DFT results

Q: What does r2SCAN, from the Fermi surface give for Ba<sub>2</sub>Au<sub>2</sub>SiAs [No. 187]?
A: The mean plasma frequency is 3.16 eV.